{"formula": "TlLiHgTe2", "sg": "I-4m2", "xc": "HSE06 hybrid DFT", "remark": "doubtful", "electron effective mass [m0]": 0.46}
{"formula": "BaMnSn", "sg": "P4/nmm", "xc": "optPBE-vdW", "net spin moment [μB per atom]": 0.00}
{"formula": "In2Ga2As3Sb", "sg": "P3m1", "case": "+0.5% biaxial strain in the (0001) plane", "xc": "r2SCAN meta-GGA", "remark": "without LO-TO splitting", "highest optical phonon frequency at Γ [cm-1]": 250}
{"formula": "CsCuHgCl4", "sg": "P2_1/m", "xc": "r2SCAN+rVV10", "Cu quadrupolar coupling constant CQ (absolute value) [MHz]": 45.4, "highest zero-field quadrupole resonance frequency of the Cu nuclei [MHz]": 23.5}
{"formula": "GeVF5", "sg": "C2/c", "xc": "r2SCAN+U shifted to the HSE06 gap", "lowest photon energy with direct absorption coefficient α_dir ≥ 1 μm⁻¹ [eV]": 3.55, "computed absorption onset energy minus bandgap [eV]": 0.47, "lowest photon energy with direct absorption coefficient α_dir ≥ 10 μm⁻¹ [eV]": 6.48, "α_direct at λ = 589 nm [per μm]": 0.00, "ideal solar cell efficiency for a 0.5 μm thick absorber with direct absorption only [%]": 1.5}
{"formula": "Ga3Al2P2Sb3", "sg": "R3m", "xc": "SevenNet-0 (machine-learned potential)", "softest optical mode frequency at q = 0 (negative if unstable) [cm-1]": 27.16}
{"formula": "K2TeCl6", "sg": "P2_1/c", "xc": "r2SCAN+rVV10", "mean on-site interatomic force constant (IFC) for K [N/m]": 25, "mean on-site interatomic force constant (IFC) for Te [N/m]": 221, "mean on-site interatomic force constant (IFC) for Cl [N/m]": 54}
{"formula": "UIrB3", "sg": "P6_3/mmc", "xc": "r2SCAN meta-GGA", "optical absorption per unit volume of a small spherical particle in water between 400 and 700 nm [μm²/μm³]": 11, "optical absorption per unit volume of a small spherical particle in water between 700 and 1350 nm [μm²/μm³]": 3.9}
{"formula": "TiMo2TaSi4", "sg": "Pmm2", "xc": "PET-OMAD-S (machine-learned potential)", "average volume per atom [Å³ per atom]": 14.6}
{"formula": "CaIrZnSn", "sg": "Amm2", "xc": "r2SCAN meta-GGA", "remark": "metallic, and in good metals electrons carry most of the heat", "B/G ratio": 2.22, "longitudinal sound velocity vL [km s⁻¹]": 3.61, "transverse acoustic velocity [km s⁻¹]": 1.91, "average acoustic velocity [km s⁻¹]": 2.14, "Debye temperature θD [K]": 232, "glass limit of κ_lat [W/mK]": 0.55}
{"formula": "BaAg2In5", "sg": "Immm", "xc": "r2SCAN meta-GGA", "zz component of the Ba electric-field-gradient tensor in its principal axis system [×10²¹ V/m²]": 3.48, "barium electric field gradient (EFG) asymmetry parameter": 0.42, "Ba quadrupolar coupling constant CQ (absolute value) [MHz]": 19.8, "highest zero-field quadrupole resonance frequency of the Ba nuclei [MHz]": 10.2, "zz component of the Ag electric-field-gradient tensor in its principal axis system [×10²¹ V/m²]": 2.32, "silver electric field gradient (EFG) asymmetry parameter": 0.72}
{"formula": "Zn4BeS5", "sg": "I-4", "xc": "r2SCAN meta-GGA", "ρ [g/cm³]": 3.89, "energy relative to competing phases [meV atom⁻¹]": 9, "E_coh [eV/atom]": 3.47}
{"formula": "Th6Mn23-type Hf6Co23", "case": "(110)-oriented surface", "xc": "r2SCAN meta-GGA", "surface energy per unit area [J m⁻²]": 2.52}
{"formula": "amorphous Ba10Te90 oxide", "xc": "r2SCAN+rVV10", "remark": "a learned potential made the glass", "harmonic phonon specific heat at 500 K [J/(g K)]": 0.413, "harmonic phonon specific heat at 600 K [J/(g K)]": 0.425}
{"formula": "Pd6AuAs", "sg": "C2/m", "xc": "r2SCAN meta-GGA", "interband ε2 at 0.5 eV": 91, "interband ε2 at 0.75 eV": 52, "interband ε2 at 1 eV": 39, "interband ε2 at 1.25 eV": 32, "interband ε2 at 1.5 eV": 25, "interband ε2 at 2 eV": 17}
{"formula": "Ta6MoFe5", "sg": "Cmmm", "xc": "r2SCAN meta-GGA", "N(EF) with SOC [per eV per atom]": 0.65}
{"formula": "ScIr2Ge", "sg": "I4/mmm", "xc": "HSE06 hybrid DFT", "computed VBM–CBM gap [eV]": 0.00}
{"formula": "MgTiAu2", "sg": "Pmmm", "xc": "r2SCAN meta-GGA", "average Bader volume of Mg [Å³]": 5.7, "average Bader volume of Ti [Å³]": 10.6, "average Bader volume of Au [Å³]": 26.2}
{"formula": "CdZn2S3", "sg": "Cc", "case": "holes", "xc": "r2SCAN+SOC", "thermopower at 900 K for a doping level of 1e+18 cm⁻³ [μV/K]": 742, "thermopower at 900 K for a doping level of 1e+19 cm⁻³ [μV/K]": 544, "thermopower at 900 K for a doping level of 1e+20 cm⁻³ [μV/K]": 347, "thermopower at 900 K for a doping level of 1e+21 cm⁻³ [μV/K]": 160}
{"formula": "CdInPSe", "sg": "R3m", "case": "(11-20) surface, 8.4 Å film", "xc": "HSE06 hybrid DFT", "surface ionization potential [eV]": 5.97}
{"formula": "Mn2CrGaO6", "sg": "R3", "xc": "PET-OMat-S (machine-learned potential)", "softest optical mode frequency at q = 0 (negative if unstable) [cm-1]": 153.0}
{"formula": "Mo2As3", "sg": "C2/m", "case": "ε_biax = +1.6% in the (001) plane, all other strains zero", "xc": "r2SCAN meta-GGA", "computed VBM–CBM gap [eV]": 0.00}
{"formula": "Ag3Sc3ZrS8", "sg": "R-3m", "xc": "r2SCAN+SOC", "Seebeck coefficient S (undoped, DOS scattering, 900 K) [μV/K]": 362}
{"formula": "Pd2Ni", "sg": "I4/mmm", "case": "+3% [001] uniaxial strain, lateral dimensions fixed", "xc": "r2SCAN meta-GGA", "net spin moment [μB per atom]": 0.54}